{"formula": "Lu4ReRu", "sg": "P4/mmm", "xc": "DFT-r2SCAN", "magnetic moment [μB per formula unit]": 0.00}
{"formula": "BaFeTe3", "sg": "P-1", "xc": "DFT-r2SCAN", "magnetic moment per formula unit [μB]": 0.00}
{"formula": "DyMn6Sn6", "sg": "P6/mmm", "xc": "DFT-r2SCAN", "remark": "4f moments left out; the magnetic order is undecided", "total spin moment per formula unit [μB]": 0.00}
{"formula": "MnSbO(BO3)", "sg": "Pnma", "xc": "r2SCAN+U", "magnetic moment [μB per formula unit]": 0.00}
{"formula": "MoFe2Al", "sg": "Fm-3m", "xc": "DFT-PBE", "remark": "other calculations of this phase find no net moment", "net magnetic moment [μB/formula unit]": 0.77}
{"formula": "In2MnHfTiS6", "sg": "C2", "xc": "DFT-HSE06", "remark": "another spin order may be lower", "magnetic moment [μB per formula unit]": 5.00}
{"formula": "CsRbBr2", "sg": "R-3m", "xc": "DFT-PBE", "magnetic moment per formula unit [μB]": 0.00}
{"formula": "NaMn2PN4", "sg": "I-42m", "xc": "DFT-r2SCAN", "magnetic moment [μB/formula unit]": 0.00}
{"formula": "SrLaBi3Nb2O11Te", "sg": "P2_1", "xc": "r2SCANh", "total magnetization per formula unit [μB]": 0.00}
{"formula": "Sc3SbAs", "sg": "P4/nmm", "xc": "DFT-PBEsol", "net moment per formula unit [μB]": 0.00}
{"formula": "Gd3AgO5", "sg": "R3m", "xc": "r2SCAN+rVV10", "total magnetic moment [μB per formula unit]": 0.00}
{"formula": "MnBeSb", "sg": "R3m", "xc": "DFT-r2SCAN", "total spin moment per formula unit [μB]": 0.00}
{"formula": "FeCo2", "sg": "I4/mmm", "xc": "DFT-r2SCAN", "total magnetic moment per formula unit [μB]": 6.3}
{"formula": "WCo5", "sg": "Cmmm", "xc": "DFT-PBEsol", "remark": "another spin order may be lower", "magnetic moment per formula unit [μB]": 3.79}
{"formula": "YTa4C5", "sg": "I4/m", "xc": "DFT-r2SCAN", "magnetic moment per formula unit [μB]": 0.00}
{"formula": "Mn7Ru6", "sg": "C2", "xc": "DFT-r2SCAN", "magnetic moment per formula unit [μB]": 0.00}
{"formula": "FePtNi2", "sg": "P4/mmm", "xc": "SCAN", "net moment per formula unit [μB]": 5.33}
{"formula": "ErNi4B", "sg": "P6/mmm", "xc": "DFT-r2SCAN", "remark": "4f moments left out", "net moment [μB/formula unit]": 0.00}
{"formula": "InAl7N8", "sg": "Cm", "xc": "r2SCAN+rVV10", "total magnetic moment per formula unit [μB]": 0.00}
{"formula": "SrIn2SnN4", "sg": "P3_121", "xc": "DFT-r2SCAN", "magnetic moment [μB per formula unit]": 0.00}
{"formula": "VW3S4Se4", "sg": "P3m1", "xc": "PBE+D3(BJ)", "remark": "another spin order may be lower", "magnetic moment [μB/formula unit]": 0.80}
{"formula": "Pd2SnBi", "sg": "Pmmn", "xc": "r2SCAN+rVV10", "total spin moment [μB per formula unit]": 0.00}
{"formula": "MnAs", "sg": "Pnma", "xc": "revPBE", "remark": "doubtful", "magnetic moment per formula unit [μB]": 3.37}
{"formula": "VCuZn6", "sg": "P4/mmm", "xc": "DFT-r2SCAN", "net moment [μB/formula unit]": 0.00}